Computed values

Ag₃Ga₈La₃ (space group Immm); DFT (r2SCAN); E_hull: 33 meV/atom; cohesive energy (E_coh): 3.63 eV/atom; electronic density of states at the Fermi level N(EF): 0.22 per eV per atom; Sommerfeld constant without mass enhancement: 7.3 mJ/(mol K²); ρ_calc: 7.52 g cm⁻³
CaZn2Ge2 (space group C2/m); DFT (r2SCAN); E_hull: 13 meV/atom; cohesive energy (E_coh): 2.94 eV/atom; electronic density of states at the Fermi level N(EF): 0.11 per eV per atom; Sommerfeld constant without mass enhancement: 1.30 mJ/(mol K²); ρ_calc: 5.49 g cm⁻³
PtRh₅Sc₆ (space group Cmmm); DFT (r2SCAN); E_hull: 8 meV/atom; cohesive energy (E_coh): 5.86 eV/atom; electronic density of states at the Fermi level N(EF): 0.43 per eV per atom; Sommerfeld constant without mass enhancement: 12.2 mJ/(mol K²); ρ_calc: 8.10 g cm⁻³; formation energy per atom including spin-orbit coupling: -1.101 eV/atom
Sc6Sb3As2Te (space group C2/m); DFT (r2SCAN); E_hull: 37 meV/atom; cohesive energy (E_coh): 4.63 eV/atom; electronic density of states at the Fermi level N(EF): 0.23 per eV per atom; Sommerfeld constant without mass enhancement: 6.6 mJ/(mol K²); ρ_calc: 5.32 g cm⁻³; formation energy per atom including spin-orbit coupling: -1.311 eV/atom
Al₃Au₂Sc₃ (space group P6̄2m); DFT (r2SCAN); E_hull: 93 meV/atom; cohesive energy (E_coh): 4.36 eV/atom; electronic density of states at the Fermi level N(EF): 0.48 per eV per atom; Sommerfeld constant without mass enhancement: 9.04 mJ/(mol K²); ρ_calc: 6.57 g cm⁻³; formation energy per atom including spin-orbit coupling: -0.669 eV/atom
La₅RhZn₂ (space group Pbam); DFT (r2SCAN); E_hull: 29 meV/atom; cohesive energy (E_coh): 3.88 eV/atom; electronic density of states at the Fermi level N(EF): 1.00 per eV per atom; Sommerfeld constant without mass enhancement: 18.80 mJ/(mol K²); ρ_calc: 6.54 g cm⁻³
LaY2Co6 (space group P6/mmm); DFT (r2SCAN); E_hull: 65 meV/atom; cohesive energy (E_coh): 4.56 eV/atom; electronic density of states at the Fermi level N(EF): 0.26 per eV per atom; Sommerfeld constant without mass enhancement: 5.40 mJ/(mol K²); ρ_calc: 6.76 g cm⁻³
SrAu5 (space group P6/mmm); DFT (r2SCAN); E_hull: 0.0 meV/atom; cohesive energy (E_coh): 3.64 eV/atom; electronic density of states at the Fermi level N(EF): 0.34 per eV per atom; Sommerfeld constant without mass enhancement: 4.74 mJ/(mol K²); ρ_calc: 13.92 g cm⁻³; formation energy per atom including spin-orbit coupling: -0.490 eV/atom
NRhZr₃ (space group Cmcm); DFT (r2SCAN); E_hull: 0.0 meV/atom; cohesive energy (E_coh): 6.66 eV/atom; electronic density of states at the Fermi level N(EF): 0.52 per eV per atom; Sommerfeld constant without mass enhancement: 6.15 mJ/(mol K²); ρ_calc: 7.70 g cm⁻³
La₂Sn₄Y₃ (space group P2₁/c); DFT (r2SCAN); E_hull: 0.0 meV/atom; cohesive energy (E_coh): 4.65 eV/atom; electronic density of states at the Fermi level N(EF): 0.52 per eV per atom; Sommerfeld constant without mass enhancement: 11.07 mJ/(mol K²); ρ_calc: 6.24 g cm⁻³; formation energy per atom including spin-orbit coupling: -0.961 eV/atom
AsCuMnS₄ (space group Imma); DFT (r2SCAN); E_hull: 58 meV/atom; cohesive energy (E_coh): 3.56 eV/atom; electronic density of states at the Fermi level N(EF): 0.35 per eV per atom; Sommerfeld constant without mass enhancement: 5.67 mJ/(mol K²); ρ_calc: 4.22 g cm⁻³
Fe₄NbRu (space group F4̄3m); DFT (r2SCAN); E_hull: 70 meV/atom; cohesive energy (E_coh): 5.26 eV/atom; electronic density of states at the Fermi level N(EF): 0.77 per eV per atom; Sommerfeld constant without mass enhancement: 10.86 mJ/(mol K²); ρ_calc: 8.77 g cm⁻³
Ta₂C (tantalum hemicarbide) (space group P3̄1m); DFT (r2SCAN); E_hull: 61 meV/atom; cohesive energy (E_coh): 8.48 eV/atom; electronic density of states at the Fermi level N(EF): 0.32 per eV per atom; Sommerfeld constant without mass enhancement: 2.25 mJ/(mol K²); ρ_calc: 15.01 g cm⁻³; formation energy per atom including spin-orbit coupling: -0.648 eV/atom [experiment: Ta2C (P-3m1): formation enthalpy -203 kJ/mol (298 K); Ta2C (hexagonal): cohesive energy 8.58 eV per atom (atomization energy from thermochemical data at 298 K), density 15.1 g/cm³ (298 K)]
IrNi₄V (space group C2/m); DFT (r2SCAN); E_hull: 60 meV/atom; cohesive energy (E_coh): 5.23 eV/atom; electronic density of states at the Fermi level N(EF): 0.86 per eV per atom; Sommerfeld constant without mass enhancement: 12.24 mJ/(mol K²); ρ_calc: 11.55 g cm⁻³; formation energy per atom including spin-orbit coupling: -0.168 eV/atom
In₂Mg₃Sr (space group C2/m); DFT (r2SCAN); E_hull: 18 meV/atom; cohesive energy (E_coh): 2.25 eV/atom; electronic density of states at the Fermi level N(EF): 0.37 per eV per atom; Sommerfeld constant without mass enhancement: 5.28 mJ/(mol K²); ρ_calc: 3.93 g cm⁻³
Ti6AuIn (space group Pm-3); DFT (r2SCAN); E_hull: 14 meV/atom; cohesive energy (E_coh): 4.52 eV/atom; electronic density of states at the Fermi level N(EF): 0.93 per eV per atom; Sommerfeld constant without mass enhancement: 17.60 mJ/(mol K²); ρ_calc: 7.24 g cm⁻³; formation energy per atom including spin-orbit coupling: -0.296 eV/atom